According to r2SCAN, VGeAs (P4/nmm) has a mean interband ε2 from 800 to 2500 nm of 18.
At the r2SCAN level, IrAl$_{3}$ (Cmcm) shows a permittivity at 633 nm (ε1) of 12 and a permittivity at 633 nm (ε2) of 25.
At the r²SCAN+rVV10 shifted to the HSE06 gap level, Tl$_{2}$Zn$_{2}$CrSe$_{4}$ (C2/m) shows a refractive index at long wavelengths of 2.79, an electronic permittivity of 7.77, a refractive index at 589 nm of 3.14, a birefringence at long wavelengths of 0.103, a birefringence at 589 nm of 0.282 and an onset of direct absorption at 1 per μm of 2.27 eV.
According to PBEsol, a (11$\bar{2}$0)-oriented surface of Ni$_{2}$CuAl$_{2}$ (R3m) (thickness t = 6.7 Å) has a density of states within about 0.2 eV of the Fermi level of 0.658 states/eV per atom.
According to evGW0@r²SCAN, Ba$_{2}$AlO$_{3}$Br (P4/nmm) has a calculated smallest direct gap of 5.479 eV.
According to r2SCAN, RhSn (P213) has a phonon-limited resistivity at 300 K of 48.0 μΩ cm.
According to r²SCAN+rVV10, CsMgScSe3 (P21/m) has an energy above hull of 40 meV/atom, a cohesive energy of 4.20 eV/atom and a density of 4.06 g/cm³.
At the r²SCAN shifted to the HSE06 gap level, K$_{2}$NaTlO$_{3}$ (P2$_{1}$/c) shows a refractive index at long wavelengths of 1.84, an electronic permittivity of 3.39, a refractive index at 589 nm of 1.95, a birefringence at long wavelengths of 0.070, a birefringence at 589 nm of 0.095 and an onset of direct absorption at 1 per μm of 2.70 eV.
According to r2SCAN, Sc6AlBi2 (P-62m, No. 189) has a calculated band gap of 0.00 eV.
At the r2SCAN level, LaPtTl (P-62m) shows a states at the Fermi level per eV per atom of its element (La 5d) of 0.81, a states at the Fermi level per eV per atom of its element (La 4f) of 0.12, a states at the Fermi level per eV per atom of its element (Pt 5d) of 0.18, a states at the Fermi level per eV per atom of its element (Tl 6s) of 0.034 and a states at the Fermi level per eV per atom of its element (Tl 6p) of 0.72.
At the PBEsol level, TiCoIrCu (P4222) shows a formation energy of -0.28 eV per atom.
At the r2SCAN level, Pt$_{2}$Sn$_{3}$ (P6$_{3}$/mmc) shows an absorption of a small sphere in water (400 to 700 nm) of 12 μm²/μm³ and an absorption of a small sphere in water (700 to 1350 nm) of 4.9 μm²/μm³.
At the r2SCAN level, the (111) surface of delta-YH2 (Fm-3m) shows a work function of 2.84 eV.
At the r2SCAN level, BaCaSn (P4/nmm) shows a mean on site force constant (Ba) of 37 N/m, a mean on site force constant (Ca) of 63 N/m and a mean on site force constant (Sn) of 60 N/m.
At the r2SCAN level, Y$_{2}$(SeO$_{3}$)$_{3}$ (P$\bar{1}$) shows a shear modulus of 25.3 GPa, a Young's modulus of 64.4 GPa, a Poisson ratio of 0.27, a density of 4.33 g/cm³, a hydrostatic bulk modulus of 43.9 GPa and a universal anisotropy index of 2.4.
At the r²SCAN+rVV10 level, a-Al$_{0.38}$Si$_{0.28}$Sr$_{0.2}$Hf$_{0.14}$O$_{x}$N$_{y}$ (N/(N+O) = 0.22) (remark: a learned potential made the glass) shows a density of 4.200 g/cm³, a Young's modulus of 97.901 GPa, a mean coordination of the cations of 4.824, a mean bond length of 2.049 Å and a formation energy of -2.803 eV/atom.
According to r2SCAN, beta-DyAl$_{3}$ has an absorption of a small sphere in water (400 to 700 nm) of 10 μm²/μm³ and an absorption of a small sphere in water (700 to 1350 nm) of 4.1 μm²/μm³.
At the r²SCAN+rVV10 level, CsRhIrSb$_{2}$ (I$\bar{4}$m2) shows a nearest neighbours (Ir–Sb) of 2.58 Å, a nearest neighbours (Rh–Sb) of 2.58 Å and a nearest neighbours (Cs–Sb) of 3.80 Å.
At the r2SCAN level, the 189Os Mössbauer spectrum of RaMg2OsH8 (P42/mmc) shows an isomer shift against a source of ¹⁸⁹Ir (Os) of 0.30 mm/s.
According to r2SCAN, LaNi$_{4}$Sn (Cmmm) has a colour CIELAB (L*) of 81, a colour CIELAB (a*) of 2, a colour CIELAB (b*) of 8 and a colour CIELAB (C*) of 8.
At the MACE-MPA-0 (machine-learned potential) level, rock-salt InN ([110]–[001] shear strain: +2.25%) shows a lowest optical phonon at the zone centre (negative if imaginary) of 211.1 cm⁻¹.
At the r2SCAN level, Pd$_{3}$AgCu$_{2}$ (P4/mmm) shows a phonon-limited resistivity at 300 K of 3.5 μΩ cm.
According to PBEsol+U, CsMnBr3 (P63/mmc) (+2% biaxial strain in the (0001) plane, other dimensions held) (remark: not the ground state) has an electron effective mass of 1.41 electron masses.
According to r²SCAN+rVV10, Pb2NpS4 (Pbam) has an other spins edge below the valence band top of 0.36 eV and an other spins edge above the conduction band bottom of 0.65 eV.
According to r²SCAN+rVV10, LiInNpBr$_{6}$ (P$\bar{3}$1c) has a sizes of spin moments (with spin-orbit coupling, Np) of 2.86 μB.
According to r²SCAN+rVV10 shifted to the HSE06 gap, C$_{14}$H$_{16}$N$_{2}$O$_{3}$ (P$\bar{1}$) has an onset of direct absorption at 1 per μm of 3.46 eV, a calculated onset above band gap of 0.08 eV, an onset of direct absorption at 10 per μm of 3.60 eV, a direct absorption at 589 nm of 0.00 per μm and an efficiency of an ideal solar cell 0.5 μm thick by direct absorption of 1.4 %.
According to r²SCAN+SOC, Ti$_{6}$WCo$_{5}$ (Cmmm) has an orbital moments (spins along b, W) of -0.009 μB and an orbital moments (spins along a, W) of -0.012 μB.
According to r2SCAN, SrGa$_{2}$O(BO$_{3}$)$_{2}$ (R32) has an electron density of states mass of 0.55 m_e, an effective density of conduction states at 300 K of 1e+19 per cm³, a distance to the next conduction band of 2.44 eV, a hole mass of 25 m_e, a hole density of states mass of 26 m_e and an effective density of valence states at 300 K of 3.4e+21 per cm³.
According to r²SCAN with HSE06 band edges, interstitial oxygen in Zr$_{3}$GeO$_{8}$ (I$\bar{4}$2m) has a zero phonon line (electron capture at charge 0) of 2.95 eV and a classical barrier to nonradiative capture (electron capture at charge 0) of 0.00 eV.
According to Stillinger-Weber (force field), Cd$_{3}$Hg$_{3}$S$_{4}$Se$_{2}$ (P3m1) has a bulk modulus of 59 GPa.
According to r2SCAN, Sr$_{5}$NbN$_{5}$ (Pbcm) (temp. 600 K) has a lattice thermal conductivity within one 100 nm grain (a) of 1.3 W/(m K), a lattice thermal conductivity within one 100 nm grain (b) of 1.3 W/(m K) and a lattice thermal conductivity within one 100 nm grain (c) of 1.5 W/(m K).
At the HSE06 level, MoVB$_{4}$ (Immm) shows a density of states within about 0.2 eV of the Fermi level of 0.272 states/eV per atom.